Q: What does r2SCAN, with a core hole give for Mo₂Mg₄O₉ in #15?
A: The average O 1s binding energy (core-hole method) is 530.19 eV and the maximum O 1s BE difference between sites is 0.45 eV.